Calculated properties

AgSn4As3 (P-43m) by r²SCAN+rVV10 → formation energy per atom 0.06 eV/atom
CsCaMn2Br8 (P-3) by r²SCAN+U+rVV10 → formation energy per atom -1.47 eV/atom
CsScHf3Zr8N16 (P-3m1) by r2SCAN → formation energy per atom -1.62 eV/atom
Co2AuSe4 (Fd-3m) by r2SCAN → formation energy per atom -0.27 eV/atom
Mn2Ni (Pnma) by r2SCAN → formation energy per atom -0.15 eV/atom
BaCdTi2O6 (Fm-3m) by HSE06 → formation energy per atom -2.68 eV/atom
Sr5N2S2 (C2/m) by r²SCAN+rVV10 → formation energy per atom -1.45 eV/atom
Chevrel-phase Mo3Te4 by HSE06 → formation energy per atom -0.31 eV/atom
Rb2Sc(IO3)6 (R-3) by r2SCAN → formation energy per atom -0.86 eV/atom
AgHg2AlS4 (I-42m) by r2SCAN → formation energy per atom -0.55 eV/atom
Y2AgCuO4 (I4/mmm) by r2SCAN → formation energy per atom -2.25 eV/atom
Cs2SiP2 (Ibam) by MACE-MPA-0 (machine-learned potential) → formation energy per atom -0.50 eV/atom